| compound | symmetry | case | method | formation energy with Fermi level in mid gap [eV] |
|---|---|---|---|---|
| C$_{6}$H$_{4}$Ag$_{2}$N$_{8}$ | Pna2$_{1}$ | P$_{N}$ center, site 4a at 0.15 0.28 0.47, in equilibrium with the phases into which the crystal would decompose | r2SCAN+rVV10 with HSE06 band edges | 1.16 |
| BaAg$_{2}$SnSeS$_{3}$ | P1 | F$_{Se}$ center, in the growth that favours it most | r2SCAN+rVV10 with HSE06 band edges | 1.63 |
| SrY$_{2}$Si$_{3}$O$_{10}$ | P$\bar{1}$ | H$_{i}$ center, in the growth that favours it most | r2SCAN with HSE06 band edges | 1.09 |
| Sc$_{4}$In$_{2}$O$_{9}$ | P$\bar{3}$c1 | V$_{O}$ center, site 6f at 0.31 0 0.25, in the growth that favours it most | r2SCAN with HSE06 band edges | 1.79 |